U2PdC2 in I4/mmm by PBEsol → unit cell volume (Z = 2) 149.5 Å³
SnBi4Te7 in P-3m1 by GFN1-xTB (tight binding) → unit cell volume (12 atoms) 353.5 Å³
Pt2Al3Si in Cmc21 by r²SCAN → unit cell volume (Z = 4) 389.3 Å³
CsCl-type NiMn by PBEsol → unit cell volume 23.61 Å³, number of formula units Z 1
Hf3AlN in Cmcm by PET-MAD-S 1.6 (machine-learned potential) → unit cell volume 332.1 Å³, number of atoms in the cell 20
Pb2SiAs in R-3m by optB86b-vdW → unit cell volume (hexagonal axes, 24 atoms) 661.4 Å³, volume per atom 27.56 Å³
Fe2Ga4Al in P4/mbm by r²SCAN → unit cell volume 202.7 Å³, number of atoms in the cell 14
K2NaMgF6 in Fm-3m by r²SCAN → unit cell volume (Z = 4) 571.2 Å³
GeSi5 in Imm2 by PBE → unit cell volume 252.2 Å³, number of atoms in the cell 12, volume per atom 21.02 Å³
HgReO3 in P4mm by r2SCAN+rVV10 → unit cell volume 1244 Å³, number of atoms in the cell 80, volume per atom 15.55 Å³
Li5Sn7 in I4mm by PET-MAD-S 1.6 (machine-learned potential) → unit cell volume 542.0 Å³, number of atoms in the cell 24
Y3Mg2Au3In in Amm2 by r²SCAN → unit cell volume 408.1 Å³, number of formula units Z 2, volume per atom 22.67 Å³
CsIn5S8 in C2/m by r²SCAN → unit cell volume 684.3 Å³, number of atoms in the cell 28
CaLaLuO2F4 in P3m1 by r²SCAN → unit cell volume (9 atoms) 124.6 Å³
LiFe3AlSi3N8 in P-4 by r²SCAN → unit cell volume (Z = 1) 164.3 Å³
MgAu2O4 in I41/a by HSE06 → unit cell volume 332.4 Å³, number of atoms in the cell 28, volume per atom 11.87 Å³
cubic SrMoO3 by PBE → unit cell volume 63.77 Å³, number of formula units Z 1
Sc2AlGaN4 in Pm by r²SCAN → unit cell volume (16 atoms) 200.5 Å³, volume per atom 12.53 Å³
NbSn2Se2S4 in C2/m by HSE06+D3(BJ) → unit cell volume 394.8 Å³, number of formula units Z 2
Rb3Ge2Br7 in P21/c by r2SCAN+rVV10 → unit cell volume 1614 Å³, number of atoms in the cell 48, volume per atom 33.63 Å³
InSn in C222 by AM05 → unit cell volume (Z = 8) 432.5 Å³
NiAs-type TiSe in P63/mmc by PBE → unit cell volume 68.96 Å³, number of formula units Z 2
NaAgCuFeO4 in P3m1 by r2SCAN+U → unit cell volume 89.76 Å³, number of atoms in the cell 8, volume per atom 11.22 Å³
CdSnSeTe in R3m by PBEsol → unit cell volume (hexagonal axes) 416.5 Å³, number of atoms in the cell 12
Ba2CuO2F in R-3m by PBEsol → unit cell volume (hexagonal axes) 379.0 Å³, number of atoms in the cell 18
GdPaZr4O12 in C2/m by r²SCAN → unit cell volume (Z = 2) 421.6 Å³
Mg3Hg2ZnSe6 in P3m1 by PBE → unit cell volume (Z = 1) 331.5 Å³
Y2Pd4AlGa3 in Amm2 by r²SCAN → unit cell volume 365.8 Å³, number of formula units Z 2
Hf2Zr3TiN6 in P-62m by HSEsol → unit cell volume 134.1 Å³, number of atoms in the cell 12
Y4LiZn in P4/mmm by LDA → unit cell volume (Z = 1) 148.3 Å³
Mg2Zn2SSeTe2 in P-4 by PBEsol → unit cell volume 418.2 Å³, number of formula units Z 2
CaMgPH in R-3m by PBEsol → unit cell volume (hexagonal axes) 433.9 Å³, number of formula units Z 6, volume per atom 18.08 Å³